DFT results

Mg₆NdY (P4̄3m, #215) by BEEF-vdW -> ΔE_f -0.02 eV per atom
CuMoSe4 (P1), P1 order with 67% unlike pairs by SevenNet-l3i5 (machine-learned potential) -> ΔE_f -0.19 eV per atom